Computed values

| formula | symmetry | functional | remark | result |
|---|---|---|---|---|
| ordered In0.5Ga0.5AsN2 | P3m1, trigonal | r²SCAN | - | cell volume (8 atoms) 110.2 Å³ |
| Mg2ZnO3 | Immm | GGA-PBEsol | - | conventional cell volume 113.7 Å³; number of atoms in the cell 12 |
| ReMo3Se8 (rhenium molybdenum selenide) | P-6m2, hexagonal | GFN1-xTB (tight binding) | doubtful: it relaxed to a cell whose proportions differ from the given one's by over 8% | conventional cell volume (12 atoms) 238.6 Å³ |
| PbSi4C3Ge2 | P3m1, trigonal | MACE-MPA-0 (machine-learned potential) | - | unit cell volume (10 atoms) 155.9 Å³ |
| NiSi (nickel silicide) | P4/nmm, tetragonal | LAK | - | volume of the conventional unit cell 46.59 Å³; number of formula units Z 2 |
| ordered Ba0.5Sr0.5TiO3 | Fm-3m, cubic | GGA-PBE | - | volume of the conventional unit cell (40 atoms) 507.9 Å³; volume per atom 12.70 Å³ |
| BaSrMg5Au5 | Pmmm | r²SCAN | - | cell volume 276.4 Å³; number of atoms in the cell 12 |
| YTeBr | Pmmn, orthorhombic | HSE06+D3 | - | cell volume 212.2 Å³; number of atoms in the cell 6 |
| LiBaAs (lithium barium arsenide) | P-6m2, hexagonal | r²SCAN | - | unit cell volume 82.24 Å³; number of atoms in the cell 3; volume per atom 27.41 Å³ |
| Cd3ZnSe4 | Cm | Stillinger-Weber (force field) | - | unit cell volume 422.0 Å³; number of formula units Z 2; volume per atom 26.37 Å³ |
| Cd2SiGeAs4 | I-4, tetragonal | r²SCAN | - | unit-cell volume 394.4 Å³; number of formula units Z 2 |
| zinc-blende GeSi | F-43m | r2SCAN+rVV10 | - | volume of the conventional unit cell 169.3 Å³; number of formula units Z 4 |